Q: What does DFT (PBEsol) give for BaFeO2H in P4/mmm, tetragonal (remark: another spin order may be lower)?
A: The magnetic moment is 2.93 μB/formula unit.

Task: estimate the r2SCAN meta-GGA result for Gd7Ni8AlO16 in P-1, triclinic (remark: the magnetic order is undecided).
Answer: magnetic moment 41.00 μB/formula unit

Task: estimate the vdW-DF-C09 result for MnPdAl2 in P4/mmm, tetragonal.
Answer: magnetic moment 1.97 μB/formula unit

Q: What does r2SCAN meta-GGA give for Pb2MgUO6 in P21/c, monoclinic?
A: The magnetic moment is 0.00 μB/formula unit.